Simulation summary

compound, space group, functional, result
YSc, #164, r²SCAN, convex hull distance ΔE_hull 56 meV/atom; cohesive energy 4.02 eV per atom; N(E_F) 0.79 per eV per atom; bare electronic specific heat coefficient γ 3.70 mJ/(mol K²); volumetric mass density 3.80 g cm⁻³
Ca3Au4Zn4, #71, r²SCAN, convex hull distance ΔE_hull 25 meV/atom; cohesive energy 2.94 eV per atom; N(E_F) 0.41 per eV per atom; bare electronic specific heat coefficient γ 10.6 mJ/(mol K²); volumetric mass density 8.36 g cm⁻³; energy of formation including the spin-orbit interaction -0.607 eV per atom